Computed values

[DFT-r2SCAN] VGe (space group Cmcm): maximum spin moment within an atomic sphere = 1.05 μ_B
[DFT-r2SCAN] EuNi12B6 (space group R-3m): maximum spin moment within an atomic sphere = 6.67 μ_B
[DFT-r2SCAN] Ca2VPt3Si4 (space group P-4m2): maximum spin moment within an atomic sphere = 1.86 μ_B
[r2SCAN+U] MnFe3(PO4)4 (space group Pc): maximum spin moment within an atomic sphere = 3.97 μ_B, average spin splitting in the highest 1 eV of occupied states = 0.009 eV, avg. spin splitting (CBM to CBM + 1 eV) = 0.002 eV, energy by which the best altermagnetic configuration is favored over the best non-altermagnetic one = 0.2 meV per magnetic atom
[r2SCAN+U] CaLaMo2O8 (space group I-4): maximum spin moment within an atomic sphere = 0.46 μ_B
[r2SCAN+U] Ca3CoRhO6 (space group C2/c): maximum spin moment within an atomic sphere = 2.66 μ_B, energy by which the best altermagnetic configuration is favored over the best non-altermagnetic one = -43 meV per magnetic atom; vs experiment: Ca3CoRhO6 (R-3c): ordered moment = 3.7 μB (for Co, along c, ordered trigonal prismatic Co site, neutron diffraction)
[r2SCAN+U] FrCoO2 (space group Cmcm): maximum spin moment within an atomic sphere = 1.72 μ_B
[DFT-r2SCAN] pyrochlore Tl2Ru2O7: maximum spin moment within an atomic sphere = 1.11 μ_B, average spin splitting in the highest 1 eV of occupied states = 0.068 eV, avg. spin splitting (CBM to CBM + 1 eV) = 0.082 eV
[r2SCAN+U] Mg8Mn3O11 (space group R-3m): maximum spin moment within an atomic sphere = 4.24 μ_B
[DFT-r2SCAN] NiPt2 (space group C2/m): maximum spin moment within an atomic sphere = 1.09 μ_B
[DFT-r2SCAN] Mn6Ge2CN (space group P-4m2): maximum spin moment within an atomic sphere = 3.27 μ_B, average spin splitting in the highest 1 eV of occupied states = 0.409 eV, avg. spin splitting (CBM to CBM + 1 eV) = 0.17 eV, largest transport spin polarization = 25 %, energy by which the best altermagnetic configuration is favored over the best non-altermagnetic one = 30 meV per magnetic atom
[r2SCAN+U] α-NaFeO2 (space group R-3m): maximum spin moment within an atomic sphere = 4.03 μ_B; vs experiment: NaFeO2 (β, Pna21): ordered moment = 4.2 μB (for Fe, 290 K)